Simulation summary

crystal	space group	functional	result
Hf2Cu2Ga3	C2/m	r2SCAN	principal component of the electric field gradient at the hafnium site -8.99 ×10²¹ V/m²; electric field gradient asymmetry η at the hafnium nucleus 0.91; Hf quadrupolar coupling magnitude 732 MHz; highest Hf NQR frequency 143 MHz; principal component of the electric field gradient at the copper site 2.12 ×10²¹ V/m²; electric field gradient asymmetry η at the copper nucleus 0.14
Mg2FePt9	P4/mmm	r2SCAN	principal component of the electric field gradient at the magnesium site 0.05 ×10²¹ V/m²; electric field gradient asymmetry η at the magnesium nucleus 0.00; Mg quadrupolar coupling magnitude 0.226 MHz; highest Mg NQR frequency 0.068 MHz; electric field gradient asymmetry η at the iron nucleus 0.00
Y5MgAg6	Immm	r2SCAN	principal component of the electric field gradient at the magnesium site -0.10 ×10²¹ V/m²; electric field gradient asymmetry η at the magnesium nucleus 0.85; Mg quadrupolar coupling magnitude 0.461 MHz; highest Mg NQR frequency 0.125 MHz
RbBiClF3	C2/m	r2SCAN	principal component of the electric field gradient at the rubidium site 2.29 ×10²¹ V/m²; electric field gradient asymmetry η at the rubidium nucleus 0.39; Rb quadrupolar coupling magnitude 7.39 MHz; highest Rb NQR frequency 3.79 MHz; principal component of the electric field gradient at the bismuth site -32.8 ×10²¹ V/m²; electric field gradient asymmetry η at the bismuth nucleus 0.95
CaLaMg2	P4/mmm	r2SCAN	principal component of the electric field gradient at the calcium site -0.40 ×10²¹ V/m²; electric field gradient asymmetry η at the calcium nucleus 0.00; Ca quadrupolar coupling magnitude 0.396 MHz; highest Ca NQR frequency 0.085 MHz; principal component of the electric field gradient at the lanthanum site 2.65 ×10²¹ V/m²; electric field gradient asymmetry η at the lanthanum nucleus 0.00
YPd4In3	P4/mmm	r2SCAN	principal component of the electric field gradient at the yttrium site -0.68 ×10²¹ V/m²; electric field gradient asymmetry η at the yttrium nucleus 0.00; principal component of the electric field gradient at the palladium site 1.88 ×10²¹ V/m²; electric field gradient asymmetry η at the palladium nucleus 0.64; Pd quadrupolar coupling magnitude 30.1 MHz; highest Pd NQR frequency 8.44 MHz
La6CoRh2Au	R3	r2SCAN	principal component of the electric field gradient at the cobalt site -1.73 ×10²¹ V/m²; electric field gradient asymmetry η at the cobalt nucleus 0.00; Co quadrupolar coupling magnitude 17.5 MHz; highest Co NQR frequency 3.76 MHz
Sr2Au4ZnGa3	P-4m2	r2SCAN	principal component of the electric field gradient at the strontium site 0.85 ×10²¹ V/m²; electric field gradient asymmetry η at the strontium nucleus 0.86; Sr quadrupolar coupling magnitude 6.28 MHz; highest Sr NQR frequency 0.981 MHz; principal component of the electric field gradient at the zinc site 2.63 ×10²¹ V/m²; electric field gradient asymmetry η at the zinc nucleus 0.00